trigonal C$_{3}$O$_{5}$Ti$_{7}$ (P3m1, #156)
functional: r²SCAN+rVV10
remark: the magnetic order is undecided
total magnetic moment per atom: 0.05 Bohr magnetons per atom

orthorhombic F$_{5}$Li$_{3}$Pd (Cmcm, #63)
functional: r2SCAN meta-GGA
total magnetic moment per atom: 0.00 Bohr magnetons per atom

tetragonal La$_{2}$N$_{3}$OTa (I4mm, #107)
functional: GGA-PBEsol
total magnetic moment per atom: 0.00 Bohr magnetons per atom

orthorhombic Br$_{3}$In$_{3}$SnTe (Pmm2, #25)
functional: HSEsol
total magnetic moment per atom: 0.00 Bohr magnetons per atom

trigonal ClTl (P$\bar{3}$m1, #164)
functional: HSE06+D3
total magnetic moment per atom: 0.00 Bohr magnetons per atom

half-Heusler TaCoSn (F-43m)
functional: GGA-PBE
total magnetic moment per atom: 0.00 Bohr magnetons per atom

cubic AlMoTi$_{2}$ (Fm$\bar{3}$m, #225)
functional: r2SCAN meta-GGA
total magnetic moment per atom: 0.00 Bohr magnetons per atom

alpha-ThSi2-type CaSi$_{2}$
functional: r2SCAN meta-GGA
total magnetic moment per atom: 0.00 Bohr magnetons per atom